Computed values

| Crystal | Space group | Theory | S 3p orbital occupancy per atom | Sulfur 3p band centre (filled states only, valence band top at zero) [eV] |
|---|---|---|---|---|
| C2H6BiN9OS | P-1 | r2SCAN+rVV10 | 2.7 | -4.81 |